La2LiCsSe4 in Cmcm
functional: r2SCAN+rVV10
electron mass (along a): 0.39 m_e
electron mass (along b): 0.91 m_e
electron mass (along c): 1.9 m_e

C5H5Br5 in P21/c
functional: r2SCAN+rVV10
electron mass (at 6° from [101]): 1.7 m_e
electron mass (along b): 5.9 m_e
electron mass (at 9° from [10−1]): 8.1 m_e

TlNa2K3F6 in C2/m
functional: r²SCAN
electron mass (along b): 0.32 m_e
electron mass (at 5° from [10−1]): 27 m_e
electron mass (at 28° from the normal to the ab plane): 29 m_e

MoW2Te6 in P-6m2
functional: r2SCAN+rVV10
electron mass (in the ab plane): 0.56 m_e
electron mass (along c): 1.5 m_e

CaFe2P4O14 in P-1
functional: r2SCAN+U
electron mass (at 8° from a): 13 m_e

LiFeVP4O14 in P1
functional: r2SCAN+U
electron mass (along a): 1.8 m_e

TaRhGaO6 in P42nm
functional: r²SCAN
electron mass (in the ab plane): 3.8 m_e

Mn3TeO8 in P1
functional: r2SCAN+U
electron mass (at 6° from [1−10]): 1.5 m_e
electron mass (at 10° from [11−1]): 3.1 m_e
electron mass (at 10° from [111]): 30 m_e